Computed values

crystal & space group & theory & remark & magnetic moment [μB/atom] \\
\hline
tetragonal Ruddlesden–Popper Mn$_2$Ca$_3$O$_7$ & - & r2SCAN+U & - & 0.00 \\
CdAu$_2$Pa & Fm-3m, No. 225 & DFT-r2SCAN & the magnetic order is undecided & 0.00 \\
MoO$_3$ & Cm, No. 8 & r2SCAN+D4 & - & 0.00 \\
Ga$_2$Zr & Imma, No. 74 & DFT-PBEsol & - & 0.00 \\